Computed values

compound	symmetry	theory	ab-plane hole mass [m_0]	hole effective mass along the c axis [m_0]
tetragonal HgZnBr4	No. 88	r2SCAN+rVV10	1.5	2.3